Calculated properties

| Compound | Space group | Functional | Conventional cell volume (10 atoms) [Å³] |
|---|---|---|---|
| SrGa2Al2 | Imm2 | PET-MAD-S 1.6 (machine-learned potential) | 214.2 |